Simulation summary

| crystal | symmetry | functional | remark | net moment per formula unit [μB] |
|---|---|---|---|---|
| Al₂RaPo₂Te₂ | Cccm, orthorhombic | r2SCAN+rVV10 | - | 0.00 |
| PdFeCl₆ | C2, monoclinic | r2SCAN+U+rVV10 | - | 0.00 |
| CeCu2Ge2 | I4/mmm | AM05 | - | 0.40 |
| Mn₇P₄ | P-6m2, hexagonal | PBEsol | other calculations of this phase find no net moment | 11.82 |
| ScRuLa₂O₆ | I4/m, tetragonal | PBEsol | another spin order may be lower | 1.0 |
| Fe₄Cu₃CaO₁₂ | Im-3, cubic | r2SCAN | - | 12.99 |
| NaLiMn₂Fe₄P₆O₂₄ | P1, triclinic | r2SCAN+U | - | 0.00 |
| Pt₂MnTa | Fmmm, orthorhombic | PBEsol+SOC | another spin order may be lower | 2.83 |